Calculated properties

At the HSE06@PBE level, cubic perovskite barium stannate (at 5 GPa) shows a theoretical band gap of 3.00 eV. Experiment gives BaSnO3 (perovskite, Pm-3m) at ambient pressure a band gap of 3.1 eV. According to GW (G₀W₀@PBEsol), chalcopyrite-type LiPN2 (+2% uniaxial strain along [100]) has a theoretical band gap of 5.37 eV.